Simulation summary

With r2SCAN, we obtain for Y2ScN3 (P-3m1) a volumetric mass density of 5.40 g/cm³, a signed distance to the hull of all other phases (positive above) of 52 meV per atom and a cohesive energy (E_coh) of 6.42 eV atom⁻¹.
With r2SCAN+rVV10, we obtain for Ga2Sn2O3 (P-3) a volumetric mass density of 5.61 g/cm³, a signed distance to the hull of all other phases (positive above) of 96 meV per atom, a cohesive energy (E_coh) of 4.52 eV atom⁻¹ and a density of states at the Fermi level of 0.05 per eV per atom.
Calculations on Ca2In (Pnma) with r2SCAN yield a volumetric mass density of 3.36 g/cm³, a signed distance to the hull of all other phases (positive above) of -2 meV per atom, a cohesive energy (E_coh) of 2.66 eV atom⁻¹ and a density of states at the Fermi level of 0.65 per eV per atom.
Calculations on La2SiO4 (P-1) with r2SCAN yield a volumetric mass density of 5.35 g/cm³ and a signed distance to the hull of all other phases (positive above) of 55 meV per atom.
With PBEsol, we obtain for Fe2MnB2 (P4/mbm) a volumetric mass density of 7.442 g/cm³, a mean distance to the closest neighbouring atom of 2.042 Å, a lattice parameter along the a axis of 5.520 Å, a length of lattice vector c of 2.756 Å and an average distance from the Mn site to its 4 nearest neighbors of 2.200 Å.
Calculations on Y3CBi (Pm-3m) with r2SCAN yield a volumetric mass density of 6.82 g/cm³, a signed distance to the hull of all other phases (positive above) of 22 meV per atom, a cohesive energy (E_coh) of 5.14 eV atom⁻¹ and a density of states at the Fermi level of 0.59 per eV per atom.
Calculations on AgRhMo2O8 (P-3m1) with r2SCAN yield a volumetric mass density of 4.93 g/cm³.
With r2SCAN, we obtain for ScCr2Zn (P1) a volumetric mass density of 5.49 g/cm³ and a cohesive energy (E_coh) of 3.21 eV atom⁻¹.
With r2SCAN+rVV10, we obtain for a-Hf–La–O (29.4 at.% Hf, 4.8 at.% La and 65.9 at.% O) (remark: a learned potential made the glass) a gravimetric density of 8.985 g/cm³, a tensile modulus of 140.829 GPa, a mean cation coordination number of 6.532, an average distance between bonded atoms of 2.167 Å and an energy of formation of -3.755 eV atom⁻¹.
Calculations on Ba2TaW3N9 (P63/m) with r2SCAN yield a volumetric mass density of 7.56 g/cm³ and a cohesive energy (E_coh) of 6.13 eV atom⁻¹.
Calculations on BaTa4S6 (P4/mmm) with r2SCAN yield a volumetric mass density of 7.989 g/cm³, a mean distance to the closest neighbouring atom of 2.536 Å, a lattice parameter along the a axis of 4.825 Å, a length of lattice vector c of 9.408 Å and an avg. 1NN shell distance (S site) of 2.469 Å.
With r2SCAN, we obtain for Ba5In2Ga (Pbam) a volumetric mass density of 4.89 g/cm³.
Calculations on BeAlH5 (P21) with r2SCAN yield a volumetric mass density of 1.10 g/cm³, a signed distance to the hull of all other phases (positive above) of 13 meV per atom and a cohesive energy (E_coh) of 2.79 eV atom⁻¹.
With r2SCAN, we obtain for Mn2ReFeB4 (Pm) a volumetric mass density of 9.221 g/cm³, a mean distance to the closest neighbouring atom of 2.004 Å, a lattice parameter along the a axis of 4.210 Å, a lattice parameter b of 2.973 Å, a length of lattice vector c of 5.686 Å and a lattice parameter β (conventional cell) of 90.40 °.
With r2SCAN, we obtain for Ca2Pd3Zn (R-3m) a volumetric mass density of 6.900 g/cm³, a mean distance to the closest neighbouring atom of 2.749 Å, a lattice parameter along the a axis of 5.602 Å, a length of lattice vector c of 12.35 Å and an average distance from the Zn site to its 6 nearest neighbors of 2.617 Å.
Calculations on a-In–Sn–O (30.8 at.% In, 7.7 at.% Sn and 61.5 at.% O) with r2SCAN+rVV10 (remark: a learned potential made the glass) yield a gravimetric density of 6.799 g/cm³, a tensile modulus of 105.693 GPa, a mean cation coordination number of 5.680, an average distance between bonded atoms of 2.139 Å and an energy of formation of -1.768 eV atom⁻¹.
Calculations on NaCaTa2O6 (Cmmm) with r2SCAN yield a volumetric mass density of 7.14 g/cm³, a signed distance to the hull of all other phases (positive above) of 36 meV per atom, a cohesive energy (E_coh) of 6.63 eV atom⁻¹ and a density of states at the Fermi level of 0.18 per eV per atom.
With a learned potential, we obtain for a-SbTeSe (atomic ratio Sb:Te:Se = 18:48.4:33.6) a specific mass of 5.499 g/cm³, a number density of atoms of 30.051 atoms/nm³ and a mean coordination number ⟨r⟩ of 2.561.
With r2SCAN, we obtain for Cu6Zn6Al (Fmm2) a volumetric mass density of 8.02 g/cm³, a signed distance to the hull of all other phases (positive above) of 20 meV per atom, a cohesive energy (E_coh) of 2.89 eV atom⁻¹ and a density of states at the Fermi level of 0.16 per eV per atom.
Calculations on Nb3TiSi2Sn2 (P-3m1) (P-3m1 order with 5% unlike pairs) with r2SCAN yield a volumetric mass density of 6.742 g/cm³, a mean distance to the closest neighbouring atom of 2.597 Å, a lattice parameter along the a axis of 3.639 Å and a length of lattice vector c of 26.63 Å.
Experiment gives TiO2 (phase not stated) a density of 4 g/cm³. Experiment gives TiO2 (rutile, P42/mnm) a cohesive energy of 6.5805 eV per atom (0 K). Calculations on TiO2 (P42/nmc) with r2SCAN yield a volumetric mass density of 2.92 g/cm³, a signed distance to the hull of all other phases (positive above) of 158 meV per atom and a cohesive energy (E_coh) of 6.62 eV atom⁻¹.
Experiment gives CoTe (hexagonal, P63/mmc) a density of 8.8 g/cm³ (298 K). With r2SCAN+rVV10, we obtain for CoTe (P4/nmm) a volumetric mass density of 7.05 g/cm³, a cohesive energy (E_coh) of 3.74 eV atom⁻¹ and a density of states at the Fermi level of 0.692 per eV per atom.
Calculations on Zn8FeGa3O9N3 (P1) with r2SCAN yield a volumetric mass density of 5.70 g/cm³, a signed distance to the hull of all other phases (positive above) of 63 meV per atom, a cohesive energy (E_coh) of 4.02 eV atom⁻¹ and a density of states at the Fermi level of 0.21 per eV per atom.
With r2SCAN, we obtain for Ti2Mn3Si (R-3m) a volumetric mass density of 5.91 g/cm³ and a density of states at the Fermi level of 0.58 per eV per atom.